Calculated properties

TiV2N [P4/nmm], (100) surface, 4.5 Å film
functional: PET-MAD-S 1.6 (machine-learned potential)
surface energy per unit area: 3.01 J m⁻²

orthorhombic Eu1 Ga3 Ni2 [Cmcm, #63]
functional: DFT (r2SCAN)
C44: 66.0 GPa
C55: 54.0 GPa
C66: 44.6 GPa

La3ZnO [Imma]
functional: r²SCAN+rVV10
shortest La–O distance: 2.52 Å
shortest La–Zn distance: 3.06 Å

monoclinic Au2 Eu2 Sn5 [P21/m, #11]
functional: DFT (r2SCAN)
net magnetization: 0.00 μB per atom

triclinic Ag5 Te4 [P-1, #2]
functional: DFT (r2SCAN)
silver 4d density of states at the Fermi energy per eV per silver atom: 0.075
tellurium 5s density of states at the Fermi energy per eV per tellurium atom: 0.007
tellurium 5p density of states at the Fermi energy per eV per tellurium atom: 0.52

orthorhombic F5 Hf1 In1 [Imm2, #44]
functional: DFT (PBEsol)
remark: doubtful: the cell may not be fully relaxed; without LO-TO splitting
highest phonon wavenumber at q = 0 (without LO–TO splitting): 590 cm-1

monoclinic Fe3 P4 Pt1 [Pm, #6]
functional: DFT (r2SCAN)
C44: 123 GPa
C55: 110 GPa
C66: 83.0 GPa
C15: 2.4 GPa
C25: -1.5 GPa
C35: 8.5 GPa

triclinic Ag2 Co1 F8 Sr1 [P1, #1]
functional: hybrid DFT (HSE06)
largest unsigned sphere-projected magnetic moment among cobalt sites: 3.19 μB
largest unsigned sphere-projected magnetic moment among silver sites: 0.59 μB
largest unsigned sphere-projected magnetic moment among fluorine sites: 0.12 μB

monoclinic N5 Pr1 W1 Zn3 [P21, #4]
functional: DFT (r2SCAN)
remark: 4f levels left out
computed E_g: 1.89 eV

monoclinic Pt1 Se5 Y6 [C2/m, #12]
functional: DFT (r2SCAN)
intensity reflection coefficient at 450 nm: 19 %
intensity reflection coefficient at 550 nm: 31 %
intensity reflection coefficient at 633 nm: 41 %
intensity reflection coefficient at 650 nm: 43 %

monoclinic Np2 Te6 Tl3 Y1 [C2/m, #12]
functional: r²SCAN+rVV10
computed minimum direct band gap: 0.97 eV

NbN0.233S0.767 [P-6m2], random alloy
functional: DFT (r2SCAN)
average volume per atom: 14.6 Å³ per atom